Calculated properties

[PBEsol] ZrS2 [Pbca]: lowest zone-center optical phonon frequency (negative if imaginary) = 62.49 cm-1
[HSE06 + spin-orbit coupling] Ba2Ag2TeSF2 [P4mm], holes in the valence band: S at carrier concentration 1e+18 cm⁻³ and T = 600 K = 582 μV/K, S at carrier concentration 1e+19 cm⁻³ and T = 600 K = 385 μV/K, S at carrier concentration 1e+20 cm⁻³ and T = 600 K = 195 μV/K, S at carrier concentration 1e+21 cm⁻³ and T = 600 K = 87 μV/K
[r²SCAN + spin-orbit coupling] SrCa4Se5 [C2/m], holes in the valence band: maximum power factor per unit relaxation time (PF/τ) at 300 K = 5.8 ×10¹⁰ W/(m K² s), maximum power factor per unit relaxation time (PF/τ) at 600 K = 15 ×10¹⁰ W/(m K² s), maximum power factor per unit relaxation time (PF/τ) at 900 K = 27 ×10¹⁰ W/(m K² s)
[rMS-RPBEl] Hf4BiAsP2 [P-6m2], Y substituting for Hf (3-fold site), 1 in 16 (remark: doubtful: it includes the strain energy of another functional's geometry): ΔE_sub = -0.46 eV
[r2SCAN] Cs3LiIrO4 [C2/c]: Néel temperature = 8.3 K, mean-field transition temperature T_MF = 16 K, Curie–Weiss θ = -17 K, width of the magnon spectrum = 2.9 meV, spin-wave velocity v_sw (maximum) = 2.0 km/s, lowest magnon velocity = 0.75 km/s
[HSE06] hafnium titanate [I4_1/a], F substitutional on O (remark: further charges may be stable): (+1/0) level relative to the valence band maximum = 3.71 eV, donor ionization energy (+1/0) = 1.26 eV
[r²SCAN+rVV10 with HSE06 band edges] cubic BN (111)B/Al4CO4 (110) interface: valence band step from the substrate to the film = 0.536 eV, conduction band step from the substrate to the film = 1.12 eV
[r²SCAN+U] Li2YUF8 [I-4]: enthalpy of formation = -3.88 eV atom⁻¹
[r²SCAN+U and HSE06] elpasolite Cs2KFeF6: static ε_r = 7.2
[r2SCAN] KAlTe2 [P4_2/m]: isotropic aggregate V_S = 0.893 km/s, Debye characteristic temperature from elastic data = 81.93 K
[r2SCAN] NpAu2Si2 [I4/mmm]: interband ε_2 at 3 eV = 15, interband ε_2 at 5 eV = 8.2
[r²SCAN + spin-orbit coupling] Rb2BaH4 [I-42d]: band gap E_g including spin-orbit coupling (r2SCAN) = 3.24 eV